Computed values

C18H9N5 (space group P-1)
functional: r²SCAN+rVV10
hole mass along an axis tilted 10° from [110]: 9.3 m_0
hole mass along an axis tilted 6° from [1−10]: 15 m_0

CuY4Te2Se (space group P2/m)
functional: r²SCAN+rVV10
reflectance at 450 nm: 27 %
reflectance at 550 nm: 24 %
reflectance at 633 nm: 29 %
reflectance at 650 nm: 31 %

LiCu3MnSe4 (space group P-43m)
functional: r2SCAN
enthalpy of formation: -0.54 eV/atom

MgBi2O6 (space group P42/mnm), at 300 K
functional: r2SCAN
third-order force as a percentage of the second-order force for classical thermal displacements: 16
percentage of the inverse lifetime of heat-carrying phonons due to four-phonon collisions: 5
coherence contribution to lattice thermal conductivity in percent: 2